With r2SCAN+DMFT at 600 K with a fixed double counting, paramagnetic, we obtain for Fe1 Ga2 Mn1 (P4/mmm, tetragonal) (double counting: fixed, kelvin: 600) a paramagnet's gap by DMFT of 0.0 eV, a paramagnet's largest lasting local moment along one axis by DMFT of 2.78 μB and a largest instantaneous local moment along one axis by DMFT of 3.13 μB.
Calculations on Cs1 Gd1 Te3 Zn1 (Cmcm, orthorhombic) with HSE yield an electronic permittivity of 5.91, a refractive index of 2.43, a birefringence of 0.387, a reflectance below the gap of 0.174 and an electronic polarisability of 32.0 Å³ per formula unit.
With r²SCAN, we obtain for Cs2 O12 Th1 W3 (R-3m, rhombohedral) a mean Bader charge (Cs) of 0.92 e, a mean Bader charge (Th) of 2.82 e, a mean Bader charge (W) of 3.20 e and a mean Bader charge (O) of -1.19 e.
With MACE-MPA-0 (machine-learned potential), we obtain for P2 Pb1 Rb4 (R-3m, rhombohedral) (remark: without LO-TO splitting) a highest zone-center phonon of 237 cm⁻¹.
Calculations on Mg1 S4 Se1 Zn4 (Imm2, orthorhombic) with GGA-PBEsol (remark: without LO-TO splitting) yield a highest zone-center phonon of 396 cm⁻¹.
With r²SCAN, we obtain for Ca1 Ge1 Rh2 (P6_3/mmc, hexagonal) a reflectance (450 nm) of 55 %, a reflectance (550 nm) of 65 %, a reflectance (633 nm) of 61 % and a reflectance (650 nm) of 61 %.
With r2SCAN with spin–orbit coupling, we obtain for electrons in Bi4 Ge1 Te7 (P-3m1, trigonal) (remark: The undoped crystal's own electrons and holes change the coefficient by 10 μV/K or more up to 10¹⁹ per cm³ at 300 K, up to 10¹⁹ at 600 K and up to 10²⁰ at 900 K, and the second set's often at heavier doping and lower temperature too. Those values, of which some even have their sign reversed, hang on the gap, and on giving electrons and holes the same relaxation time. r2SCAN can close a real gap. HSE06 gives these bands a gap of 0.01 eV) a Seebeck coefficient at 600 K (doping 1e+19 per cm³) of -41 μV/K and a Seebeck coefficient at 600 K (doping 1e+20 per cm³) of -101 μV/K.
Calculations on Ca3ReH7 (P63/mmc) with r²SCAN yield a hole mass (in the ab plane) of 21 m_e and a hole mass (along c) of 1.2 m_e.
With r2SCAN with spin–orbit coupling, we obtain for holes in In1 Ir1 Ru1 Ti1 (F-43m, cubic) (remark: The undoped crystal's own electrons and holes change the coefficient by 10 μV/K or more up to 10²⁰ per cm³ at 300 K, up to 10²⁰ at 600 K and up to 10²⁰ at 900 K, and the second set's often at heavier doping and lower temperature too. Those values, of which some even have their sign reversed, hang on the overlap, and on giving electrons and holes the same relaxation time. HSE06 gives these bands a gap of 0.26 eV) a Seebeck coefficient at 900 K (doping 1e+18 per cm³) of 9 μV/K, a Seebeck coefficient at 900 K (doping 1e+19 per cm³) of 11 μV/K, a Seebeck coefficient at 900 K (doping 1e+20 per cm³) of 25 μV/K and a Seebeck coefficient at 900 K (doping 1e+21 per cm³) of 54 μV/K.
Calculations on the (100) surface of ZrTiZnGa (I-4m2) (8.3 Å film) with GGA-PBEsol yield a density of states within about 0.2 eV of the Fermi level of 1.023 states/eV per atom.
With r²SCAN, we obtain for Ag6 F12 Mn1 (R-3, rhombohedral) a site moments (Ag) of -0.22 μB and a site moments (Mn) of 2.51 μB.
Calculations on Cs3 F6 Sb1 (R3, rhombohedral) with r²SCAN yield a formation energy of -2.80 eV per atom.
Calculations on Be4 Hg2 S3 Se3 (P3m1, trigonal) with r²SCAN yield a volume of 19.4 Å³ per atom.
With r²SCAN, we obtain for Mg15Si (P-6m2) a shear modulus of 18.2 GPa, a Young's modulus of 47.9 GPa, a Poisson ratio of 0.31, a density of 1.87 g/cm³, a hydrostatic bulk modulus of 42.2 GPa and a universal anisotropy index of 0.22.
Calculations on Cu1 Ir1 La1 (Imma, orthorhombic) with r²SCAN yield a volume of 18.3 Å³ per atom.
Calculations on Ga2 Ir2 Mg1 Mn1 Ti2 (P-4m2, tetragonal) with r²SCAN yield a shear modulus of 55.5 GPa, a Young's modulus of 150 GPa, a Poisson ratio of 0.35, a density of 9.86 g/cm³, a hydrostatic bulk modulus of 169 GPa and a universal anisotropy index of 6.5.